Calculated properties

## melt-quenched amorphous silicon aluminum boron magnesium oxide (Al/(Si+Al+B+Mg) = 0.24, B/(Si+Al+B+Mg) = 0.17, Mg/(Si+Al+B+Mg) = 0.09)
r²SCAN+rVV10 results
remark: a learned potential made the glass
mass density: 2.499 g/cm3
elastic modulus: 83.627 GPa
mean cation coordination number: 4.022
mean bond length: 1.680 Å
formation energy: -2.932 eV per atom

## trigonal Zr₉Be₈PbSi₈Bi (space group P3m1)
DFT (PBEsol) results
ρ: 6.01 g/cm3
decomposition energy (negative if stable): 28 meV per atom
DOS at E_F: 0.22 per eV per atom

## orthorhombic LiMgAlO₃ (space group Imm2)
r2SCAN meta-GGA results
ρ: 3.55 g/cm3
decomposition energy (negative if stable): 46 meV per atom
cohesion energy: 5.49 eV per atom

## monoclinic Zr₂Cr₃Si₅ (space group C2/c), NM calculation
r2SCAN meta-GGA results
ρ: 5.57 g/cm3
cohesion energy: 4.93 eV per atom
DOS at E_F: 0.756 per eV per atom

## rhombohedral InGe₃SbTe₅ (space group R3m)
r²SCAN+rVV10 results
ρ: 6.34 g/cm3
decomposition energy (negative if stable): 80 meV per atom
cohesion energy: 3.11 eV per atom

## melt-quenched amorphous IGZO (In:Zn:Ga = 71:18:11)
r²SCAN+rVV10 results
remark: a learned potential made the glass
mass density: 6.633 g/cm3
elastic modulus: 108.578 GPa
mean cation coordination number: 5.305
mean bond length: 2.116 Å
formation energy: -1.769 eV per atom

## hexagonal Mg₅Rh₂ (space group P6₃/mmc)
DFT (PBEsol) results
ρ: 4.33 g/cm3
decomposition energy (negative if stable): 0 meV per atom
DOS at E_F: 0.34 per eV per atom

## hexagonal Pr₃Yb₃(BO₃)₅ (space group P6₃mc)
HSE06 hybrid DFT results
ρ: 6.65 g/cm3
decomposition energy (negative if stable): 35 meV per atom